{"compound": "Fe₂O₃·5H₂O", "space_group": "C2", "method": "r2SCAN+rVV10", "density [g/cm³]": 2.44, "energy above competing phases [meV/atom]": 97, "cohesive energy [eV/atom]": 3.94}
{"compound": "Pb₂InS₂Cl", "space_group": "P3m1", "method": "r2SCAN+rVV10", "density [g/cm³]": 6.22, "energy above competing phases [meV/atom]": 79, "cohesive energy [eV/atom]": 3.47}
{"compound": "NbSe₂Br₂", "space_group": "C2/m", "method": "r²SCAN", "density [g/cm³]": 4.97, "energy above competing phases [meV/atom]": -9, "cohesive energy [eV/atom]": 3.74}
{"compound": "BeAl₂S₄", "space_group": "I4̄2m", "method": "GGA-PBE", "density [g/cm³]": 2.32, "cohesive energy [eV/atom]": 4.33}
{"compound": "BaScO₂F", "space_group": "P4/mmm", "method": "r²SCAN", "density [g/cm³]": 5.37, "cohesive energy [eV/atom]": 6.24}
{"compound": "Rh₂PdSi", "space_group": "Pnma", "method": "GGA-PBE", "density [g/cm³]": 10.09, "energy above competing phases [meV/atom]": 49, "cohesive energy [eV/atom]": 5.44, "states at Fermi level [per eV per atom]": 0.71}
{"compound": "scheelite-type KTcO₄", "space_group": "I4₁/a", "method": "GGA-PBE", "density [g/cm³]": 3.04, "energy above competing phases [meV/atom]": -158, "cohesive energy [eV/atom]": 5.14}
{"compound": "LaIr3B2", "space_group": "P6/mmm", "method": "GGA-PBE", "density [g/cm³]": 14.51, "energy above competing phases [meV/atom]": 23, "cohesive energy [eV/atom]": 7.09, "states at Fermi level [per eV per atom]": 0.36}
{"compound": "CaGaGeH", "space_group": "P3m1", "method": "r2SCAN+rVV10", "density [g/cm³]": 4.42, "energy above competing phases [meV/atom]": -34, "cohesive energy [eV/atom]": 3.46}
{"compound": "Sr₂CoTaO₆", "space_group": "Fm3̄m", "method": "r2SCAN+U", "density [g/cm³]": 7.23, "energy above competing phases [meV/atom]": -33}
{"compound": "GdAl4C4", "space_group": "P-3m1", "method": "r²SCAN", "density [g/cm³]": 4.61, "energy above competing phases [meV/atom]": 113, "cohesive energy [eV/atom]": 5.65, "states at Fermi level [per eV per atom]": 0.37}
{"compound": "AlB2-type MgB2", "space_group": "P6/mmm", "method": "GGA-PBE", "density [g/cm³]": 2.64, "cohesive energy [eV/atom]": 4.80, "states at Fermi level [per eV per atom]": 0.23, "lab value": "density = 2.57 g/cm³ (hexagonal, 298 K), cohesive energy = 4.673 eV per atom (derived from the formation enthalpy)"}
{"compound": "LaCo2As2", "space_group": "I4/mmm", "method": "r²SCAN", "density [g/cm³]": 7.82, "energy above competing phases [meV/atom]": 59, "cohesive energy [eV/atom]": 4.58, "states at Fermi level [per eV per atom]": 0.52}
{"compound": "BiP₆F₃", "space_group": "P1̄", "method": "r2SCAN+rVV10", "density [g/cm³]": 4.30, "energy above competing phases [meV/atom]": 25, "cohesive energy [eV/atom]": 3.69}
{"compound": "Bi₄BrCl₃", "space_group": "Cm", "method": "r2SCAN+D4", "density [g/cm³]": 6.44, "energy above competing phases [meV/atom]": 27}
{"compound": "MnO₂", "space_group": "P4₂/m", "method": "r²SCAN", "density [g/cm³]": 3.51, "energy above competing phases [meV/atom]": 39, "cohesive energy [eV/atom]": 4.94, "lab value": "MnO2 (phase not stated): density = 5.03 g/cm³ (synthetic), cohesive energy = 1299.1 kJ/mol (enthalpy of atomisation at 298 K)"}
{"compound": "GeAs₂", "space_group": "P3̄m1", "method": "r²SCAN", "density [g/cm³]": 6.31, "cohesive energy [eV/atom]": 3.02, "states at Fermi level [per eV per atom]": 0.426}
{"compound": "orthorhombic BeSiN₂", "space_group": "Pna2₁", "method": "r²SCAN", "density [g/cm³]": 3.24, "cohesive energy [eV/atom]": 5.91, "lab value": "density = 3.24 g/cm³ (298 K, X-ray)"}
{"compound": "LuPtP", "space_group": "P6̄2m", "method": "r²SCAN", "density [g/cm³]": 12.97, "cohesive energy [eV/atom]": 5.79, "states at Fermi level [per eV per atom]": 0.08}
{"compound": "UNiGe", "space_group": "Pnma", "method": "r²SCAN", "density [g/cm³]": 11.41, "energy above competing phases [meV/atom]": -60, "cohesive energy [eV/atom]": 5.18, "states at Fermi level [per eV per atom]": 0.77}
{"compound": "Be₃MoN₃", "space_group": "P6₃/mmc", "method": "r²SCAN", "density [g/cm³]": 5.11, "cohesive energy [eV/atom]": 5.41, "states at Fermi level [per eV per atom]": 0.17}
{"compound": "Sr2Fe2OS2F2", "space_group": "I4/mmm", "method": "r²SCAN", "density [g/cm³]": 4.62, "energy above competing phases [meV/atom]": 28, "cohesive energy [eV/atom]": 4.98}
{"compound": "Li₂PtSb₂", "space_group": "I4₁/amd", "method": "r2SCAN+rVV10", "density [g/cm³]": 7.72, "energy above competing phases [meV/atom]": 47, "cohesive energy [eV/atom]": 3.60, "states at Fermi level [per eV per atom]": 0.15}
{"compound": "Ra₂SeBr₂", "space_group": "P3̄m1", "method": "r2SCAN+rVV10", "density [g/cm³]": 5.80, "energy above competing phases [meV/atom]": 65, "cohesive energy [eV/atom]": 4.14}